Simulation summary

compound & space group & method & result \\
\hline
NbTe2 & Pa-3 & PBEsol & cell volume (12 atoms) 311.9 Å³; volume per atom 25.99 Å³ \\
GaTaO4 & P1, No. 1 & r2SCAN & volume of the unit cell 258.9 Å³; number of formula units Z 4; volume per atom 10.79 Å³ \\
EuCuBi & P63/mmc, No. 194 & r2SCAN & cell volume 157.4 Å³; number of formula units Z 2 \\
Zr5Ni2Pt & P-4m2, No. 115 & r2SCAN & unit cell volume (8 atoms) 145.6 Å³ \\
Pb4CdS4Te & I4/m, No. 87 & r2SCAN & volume of the unit cell 543.3 Å³; number of atoms in the cell 20; volume per atom 27.16 Å³ \\
orthorhombic Cu2GeSe3 & Imm2, No. 44 & SevenNet-l3i5 (machine-learned potential) & volume of the conventional unit cell 267.3 Å³; number of atoms in the cell 12 \\
K2BaCeBr8 & Pmmm, No. 47 & r2SCAN+rVV10 & unit-cell volume (Z = 1) 415.2 Å³; volume per atom 34.60 Å³ \\
CaSnS2 & P4/mmm & BEEF-vdW & volume of the unit cell 99.17 Å³; number of formula units Z 1 \\
MgCN2 & P63/mmc, No. 194 & r2SCAN & unit cell volume 86.88 Å³; number of formula units Z 2; volume per atom 10.86 Å³ \\
Cu6BrCl5 & P31m & GFN1-xTB (tight binding) & cell volume V 257.3 Å³; number of atoms in the cell 12 \\
Zr3TiN4O2 & Cm, No. 8 & r2SCANh & conventional cell volume 261.0 Å³; number of formula units Z 2; volume per atom 13.05 Å³ \\
CaSi2S5 & C2/m, No. 12 & r2SCAN & unit cell volume 1651 Å³; number of formula units Z 8; volume per atom 25.80 Å³ \\
CsY(SO3)2 & Pa-3, No. 205 & r2SCAN & conventional cell volume (40 atoms) 647.6 Å³ \\
CaSe2 & C2/c, No. 15 & vdW-DF3-opt2 & volume of the unit cell 302.8 Å³; number of formula units Z 4; volume per atom 25.23 Å³ \\
ScIn2Ga2N5 & Cm, No. 8 & r2SCAN+SOC & volume of the unit cell 271.0 Å³; number of atoms in the cell 20 \\
Hg2Cd2S3Se & P3m1, No. 156 & SevenNet-0 (machine-learned potential) & unit cell volume 220.4 Å³; number of formula units Z 1 \\